{"compound": "Al3CuAg", "space_group": "P3m1", "method": "DFT (PBEsol)", "unit-cell volume [Å³]": 79.99, "number of formula units Z": 1}